| Crystal | Symmetry | System | Functional | Remark | Result |
|---|---|---|---|---|---|
| monoclinic HfO2 | P2_1/c | complex of lanthanum substituting for hafnium and sulfur substituting for oxygen | PBE0 | La_Hf–S_O(+5) may not be converged; the host may rearrange around La_Hf–S_O(+3); the host may rearrange around La_Hf–S_O(+5); a level of La_Hf–S_O may be missing | ε(5+/3+) − E_v 1.53 eV |
| zincospiroffite (Zn2Te3O8) | - | lithium substituting for zinc | r²SCAN with HSE06 band edges | further charges may be stable | ε(1+/1-) − E_v 1.00 eV; E_c − ε(1+/1-) 3.75 eV |